Simulation summary

tetragonal MnFe5Pt2 (No. 139)
functional: LDA
remark: doubtful: it includes the strain energy of another functional's geometry
enthalpy of formation: 0.06 eV per atom